Task: estimate the r²SCAN with HSE06 band edges result for antimony-site tin in Y3Cu3Sb4 [#220].
Answer: (0/1-) thermodynamic transition level above the valence band edge 0.01 eV and (0/1-) thermodynamic transition level below the conduction band edge 0.61 eV

Q: What does HISS give for the (100) surface of CoTeO3 [#62] (12.0 Å slab) (remark: not the ground state)?
A: The highest spin magnetic moment among all atomic sites is 2.733 μB.

Task: estimate the DFT-PBEsol result for In6NSb2PAs2 [#8] (+1.2% biaxial strain parallel to (001)).
Answer: cell volume per atom 27.3 Å³ per atom

Q: What does DFT (r2SCAN) give for Sr3CaU2N6 [#12]?
A: The electron mass parallel to the c-axis is 0.53 m_e, the effective mass of electrons along the crystallographic b axis is 0.63 m_e and the electron effective mass perpendicular to the bc plane is 1.2 m_e.